Computed values

compound	symmetry	theory	g(E_F) [per eV per atom]
tetragonal MnPd₁₂Pt₃	P4/mmm	DFT-r2SCAN	1.33
orthorhombic Mg₃Ir₈B₆	Fmmm	DFT-r2SCAN	0.16
Cu4Al3	R-3	DFT-r2SCAN	0.15
Ba2CuAgN	P21/m	r2SCAN+rVV10	0.27